- Sr₆YGa(BO₃)₆ [R3̄, rhombohedral]: r2SCAN cell volume (hexagonal axes) 1175 Å³, number of formula units Z 3
- AlBN₂ [Amm2, orthorhombic]: rev-vdW-DF2 cell volume 330.2 Å³, number of formula units Z 8